Computed values

Ti3Pd5 in Ibam, #72
functional: r2SCAN meta-GGA
worst-axis resistivity scaling figure of merit ρ0 × λ: 24.3 ×10⁻¹⁶ Ω m²

Sc4Hf2Sn3N3 in C2/c, #15
functional: r2SCAN meta-GGA
ħω_p: 3.98 eV
rms Fermi velocity ⟨v_F²⟩^(1/2): 5.55 ×10⁵ m/s
ρ0 × λ: 18.9 ×10⁻¹⁶ Ω m²
minimum unscreened plasma frequency: 2.50 eV
maximum Drude plasma frequency: 4.55 eV
resistivity–mean free path product along the best axis: 15.4 ×10⁻¹⁶ Ω m²

Ba2FeScO5 in Cmc21
functional: r2SCAN+U shifted to the HSE06 gap
direct optical absorption onset E_onset at 1 μm⁻¹: 4.33 eV
theoretical absorption threshold measured from the band-gap energy: 0.07 eV
direct optical absorption onset E_onset at 10 μm⁻¹: 4.66 eV
α at 589 nm (direct transitions only): 0.00 per μm
ideal solar cell efficiency for a 0.5 μm thick absorber with direct absorption only: 0.0 %

Ir4CuB3 in Pmmm, #47
functional: r2SCAN meta-GGA
absorptive part of the interband relative permittivity at 3 eV: 17
absorptive part of the interband relative permittivity at 5 eV: 10